TiNb3S8 (space group P-3m1) / GFN1-xTB (tight binding) (remark: doubtful: it relaxed to a cell whose proportions differ from the given one's by over 8%) / unit-cell volume (12 atoms): 186.3 Å³ / volume per atom: 15.53 Å³
NiLa2GeP (space group P63/mmc, no. 194) / PBEsol / cell volume: 229.5 Å³ / number of formula units Z: 2 / volume per atom: 22.95 Å³
ZnAuPd2 (space group P4/mmm, no. 123) / SevenNet-l3i5 (machine-learned potential) / unit cell volume: 62.63 Å³ / number of formula units Z: 1 / volume per atom: 15.66 Å³
Te6S3O20 (space group Pmn21, no. 31) / r2SCAN+D4 / conventional cell volume: 854.3 Å³ / number of formula units Z: 2 / volume per atom: 14.73 Å³
Bi2Sn2Au3 (space group C2/m, no. 12) / r2SCAN+rVV10 / cell volume V: 356.3 Å³ / number of formula units Z: 2
NiRuNbW (space group P-1, no. 2) / r2SCAN / unit cell volume: 57.36 Å³ / number of atoms in the cell: 4 / volume per atom: 14.34 Å³
Ge5Si2C3 (space group R3m) / PET-OMat-S (machine-learned potential) / unit cell volume (hexagonal axes): 462.7 Å³ / number of formula units Z: 3 / volume per atom: 15.42 Å³
CdIn3GeN5 (space group C2221) / r2SCAN / unit cell volume (40 atoms): 582.0 Å³ / volume per atom: 14.55 Å³
In2Pd3 (space group R-3m, no. 166) / PET-OMat-S (machine-learned potential) / cell volume (hexagonal axes): 268.3 Å³ / number of atoms in the cell: 15
SnZnSc (space group Pnma, no. 62) / MACE-MPA-0 (machine-learned potential) / unit cell volume (12 atoms): 248.9 Å³ / volume per atom: 20.74 Å³
forsterite (Mg2SiO4) (space group Pnma) / r2SCAN+D3 / unit-cell volume (28 atoms): 285.3 Å³
Be2ScF7 (space group C2) / PBE0 / conventional cell volume: 252.2 Å³ / number of formula units Z: 2
Ga3B3As4P2 (space group P3m1, no. 156) / PBEsol / unit cell volume: 205.9 Å³ / number of formula units Z: 1 / volume per atom: 17.16 Å³
CdZn3SSe3 (space group Cm) / LDA / cell volume: 363.1 Å³ / number of formula units Z: 2
Nb3Si4As2 (space group C222, no. 21) / PBEsol / conventional cell volume (Z = 2): 268.4 Å³
Cu3Co4 (space group I4/mmm, no. 139) / EAM (force field) / cell volume V: 160.3 Å³ / number of atoms in the cell: 14 / volume per atom: 11.45 Å³